DFT results

We ran r²SCAN on SmAuGe (0001) (space group P6₃mc) (Sm termination above Ge) and found that its work function is 3.44 eV.